Computed values

According to DFT (r2SCAN), CuRhO$_{2}$ (P6$_{3}$/mmc) has a mean atoms-in-molecules (AIM) charge on Cu of 0.61 e, a mean atoms-in-molecules (AIM) charge on Rh of 1.36 e and a mean atoms-in-molecules (AIM) charge on O of -0.99 e.